MgNbIrCu (F-43m)
functional: r²SCAN
ε2 at 3 eV excluding the intraband (Drude) term: 17
ε2 at 5 eV excluding the intraband (Drude) term: 10

Ti2Cu4GaAl (P4/mmm)
functional: r²SCAN
ε2 at 0.5 eV excluding the intraband (Drude) term: 4.2
ε2 at 0.75 eV excluding the intraband (Drude) term: 13
ε2 at 1 eV excluding the intraband (Drude) term: 18
ε2 at 1.25 eV excluding the intraband (Drude) term: 20
ε2 at 1.5 eV excluding the intraband (Drude) term: 20
ε2 at 2 eV excluding the intraband (Drude) term: 12

Mg14InBi (P-6m2)
functional: r²SCAN
ε2 at 0.5 eV excluding the intraband (Drude) term: 168
ε2 at 0.75 eV excluding the intraband (Drude) term: 109
ε2 at 1 eV excluding the intraband (Drude) term: 70
ε2 at 1.25 eV excluding the intraband (Drude) term: 52
ε2 at 1.5 eV excluding the intraband (Drude) term: 39
ε2 at 2 eV excluding the intraband (Drude) term: 16

Hf2NbIr (P4/mmm)
functional: r²SCAN
ε2 at 3 eV excluding the intraband (Drude) term: 14
ε2 at 5 eV excluding the intraband (Drude) term: 14

DyPdGa (Pnma)
functional: r²SCAN
ε2 at 0.5 eV excluding the intraband (Drude) term: 76
ε2 at 0.75 eV excluding the intraband (Drude) term: 62
ε2 at 1 eV excluding the intraband (Drude) term: 39
ε2 at 1.25 eV excluding the intraband (Drude) term: 30
ε2 at 1.5 eV excluding the intraband (Drude) term: 20
ε2 at 2 eV excluding the intraband (Drude) term: 13

ScZrS3 (P-6c2)
functional: r²SCAN
ε2 at 0.5 eV excluding the intraband (Drude) term: 2.7
ε2 at 0.75 eV excluding the intraband (Drude) term: 2.2
ε2 at 1 eV excluding the intraband (Drude) term: 3.3
ε2 at 1.25 eV excluding the intraband (Drude) term: 3.2
ε2 at 1.5 eV excluding the intraband (Drude) term: 3.3
ε2 at 2 eV excluding the intraband (Drude) term: 2.5

ZrPd12Bi3 (P4/mmm)
functional: r²SCAN
ε2 at 0.5 eV excluding the intraband (Drude) term: 54
ε2 at 0.75 eV excluding the intraband (Drude) term: 46
ε2 at 1 eV excluding the intraband (Drude) term: 32
ε2 at 1.25 eV excluding the intraband (Drude) term: 33
ε2 at 1.5 eV excluding the intraband (Drude) term: 27
ε2 at 2 eV excluding the intraband (Drude) term: 33

BaMgPt2Sn (I-4m2)
functional: r²SCAN
ε2 at 0.5 eV excluding the intraband (Drude) term: 61
ε2 at 0.75 eV excluding the intraband (Drude) term: 41
ε2 at 1 eV excluding the intraband (Drude) term: 23
ε2 at 1.25 eV excluding the intraband (Drude) term: 25
ε2 at 1.5 eV excluding the intraband (Drude) term: 19
ε2 at 2 eV excluding the intraband (Drude) term: 9.9

Ba2Pd17 (R-3m)
functional: r²SCAN
ε2 at 0.5 eV excluding the intraband (Drude) term: 93
ε2 at 0.75 eV excluding the intraband (Drude) term: 58
ε2 at 1 eV excluding the intraband (Drude) term: 41
ε2 at 1.25 eV excluding the intraband (Drude) term: 31
ε2 at 1.5 eV excluding the intraband (Drude) term: 25
ε2 at 2 eV excluding the intraband (Drude) term: 17

La6AsP2Se3 (C2/m)
functional: r²SCAN+rVV10
ε2 at 0.5 eV excluding the intraband (Drude) term: 11
ε2 at 0.75 eV excluding the intraband (Drude) term: 3.9
ε2 at 1 eV excluding the intraband (Drude) term: 1.5
ε2 at 1.25 eV excluding the intraband (Drude) term: 0.70
ε2 at 1.5 eV excluding the intraband (Drude) term: 0.44
ε2 at 2 eV excluding the intraband (Drude) term: 0.86

Ba2CuAu6Si (R-3m)
functional: r²SCAN
ε2 at 0.5 eV excluding the intraband (Drude) term: 43
ε2 at 0.75 eV excluding the intraband (Drude) term: 31
ε2 at 1 eV excluding the intraband (Drude) term: 26
ε2 at 1.25 eV excluding the intraband (Drude) term: 20
ε2 at 1.5 eV excluding the intraband (Drude) term: 17
ε2 at 2 eV excluding the intraband (Drude) term: 11

YMg2Ag3 (P4/mmm)
functional: r²SCAN
ε2 at 3 eV excluding the intraband (Drude) term: 6.0
ε2 at 5 eV excluding the intraband (Drude) term: 3.3